compound; space group; method; color coordinate L*; CIELAB red-green coordinate a*; b* (CIELAB color); C*
PdCu₅Ge₂; Pbam; r2SCAN; 85; 1; 19; 19
Sc₃PSe₂; C2/m; r2SCAN; 51; 4; -9; 10
Hf₂PdZn₆; P-3m1; r2SCAN; 79; 3; 7; 7
VMnCo₂; Fm-3m; r2SCAN; 83; -1; -3; 3
SrPtSb; P-6m2; r2SCAN+rVV10; 73; 14; 10; 17
YSc3Ag2; Pmc21; r2SCAN; 75; 2; 0.00; 2
Ti₆CrIr₅; Cmmm; r2SCAN; 81; -1; 6; 6
Ca₆AgGa₂; P4₂/mnm; r2SCAN; 85; 2; 2; 2
La3Ru4Ge4; I-43m; r2SCAN; 75; 1; 0.00; 1
CaLa6In5; Immm; r2SCAN; 80; 1; 2; 2
Mg2Zn5Ga4; Immm; r2SCAN; 90; 0.00; -1; 1
Y₅ZrAs₆; C2/m; r2SCAN; 68; -1; 1; 1
RhAu₂Zn₈; C2/m; r2SCAN; 87; 0.00; 12; 12
BaSrGa₃; Cmcm; r2SCAN; 74; 6; 6; 9
AuCd₃; P6₃cm; r2SCAN; 90; -1; -3; 3
MgIrIn4; I4/mcm; r2SCAN; 77; -2; -3; 4